Computed values

At the r2SCAN+rVV10 level, Zr2Se5S (Pm) shows a heat of formation of -1.28 eV per atom.